monoclinic MnN<sub>2</sub>H<sub>6</sub>Cl<sub>2</sub> [C2/m]; r2SCAN+U+rVV10; size of the N NMR quadrupolar coupling C<sub>Q</sub>: 2.92 MHz; highest nuclear quadrupole resonance frequency of nitrogen: 2.23 MHz; chlorine electric field gradient (V<sub>zz</sub>): -4.80 ×10²¹ V/m²; asymmetry parameter of the electric field gradient at Cl: 0.30; size of the Cl NMR quadrupolar coupling C<sub>Q</sub>: 9.47 MHz; highest nuclear quadrupole resonance frequency of chlorine: 4.81 MHz
Pd(AsF6)Br [P1]; HSE06; computed bandgap: 1.40 eV
(100)-oriented orthorhombic intermetallic BaAg<sub>5</sub>Zn<sub>2</sub> surface [Immm], t<sub>film</sub> = 10.4 Å; r2SCAN+rVV10; work function Φ: 3.45 eV
orthorhombic rubidium graphite (RbC<sub>8</sub>) [Fddd]; r2SCAN; T<sub>lum</sub> (film thickness 10 nm): 95 %; width of the hyperbolic frequency range: 0.91 eV; average interband ε₂ between 800 and 2500 nm: 4.9
tetragonal cesium indium iodide CsIn<sub>4</sub>I<sub>5</sub> [I4/m]; SG4; conduction-band effective mass: 0.47 mₑ
orthorhombic intermetallic CoAg<sub>2</sub>Al<sub>2</sub> [Fmmm]; PBEsol+DMFT; highest long-lived on-site d-electron moment in the paramagnetic (PM) phase: 1.642 μ_B; maximum equal-time d-shell moment: 1.846 μ_B
trigonal AlIn<sub>3</sub>PSb<sub>3</sub> [P3m1]; HSE12s; computed bandgap: 0.00 eV
monoclinic intermetallic Ba<sub>2</sub>AgZn<sub>6</sub>Ga [C2/m]; r2SCAN; density of states at the Fermi energy: 0.45 per eV per atom
monoclinic Zr<sub>3</sub>InC<sub>2</sub>Bi [P2/m]; r2SCAN; computed bandgap: 0.00 eV
orthorhombic intermetallic TiMnAl [Amm2]; r2SCAN; n(Ti 3d) per atom summed over filled states: 2.9; mean energy of the filled titanium 3d states measured from the Fermi level: -1.40 eV; n(Mn 3d) per atom summed over filled states: 5.7; mean energy of the filled manganese 3d states measured from the Fermi level: -2.65 eV; n(Al 3p) per atom summed over filled states: 2.6; mean energy of the filled aluminum 3p states measured from the Fermi level: -3.22 eV
monoclinic divanadium trioxide (V<sub>2</sub>O<sub>3</sub>) [C2/c]; r2SCAN; T<sub>N</sub>: 277 K; magnetic transition temperature from mean-field theory (MFT): 447 K; bandwidth of the spin-wave dispersion: 173 meV; maximum spin wave speed c<sub>max</sub>: 27 km/s; vs observed: Néel temperature = 150 K (monoclinic, approximate, first-order, coincides with insulator-metal and structural transition)
orthorhombic zirconium oxide Zr<sub>4</sub>O [Cmce]; r2SCAN; magnetic moment per atom: 0.00 μB/atom
Ti₄CdZnO₁₀ [Amm2]; PBEsol; atomic volume: 13.8 Å³/atom
cubic rubidium silver neptunium bromide Rb<sub>4</sub>Ag<sub>3</sub>NpBr<sub>12</sub> [Im-3m]; r2SCAN+U; density of states at the Fermi energy: 0.17 per eV per atom
Sc2PdSi3 [Cm]; r2SCAN; computed bandgap: 0.00 eV
hexagonal scandium iridium phosphide Sc<sub>6</sub>IrP<sub>2</sub> [P-62m]; r2SCAN; absorptive part of the interband relative permittivity at 3 eV: 8.1; absorptive part of the interband relative permittivity at 5 eV: 8.5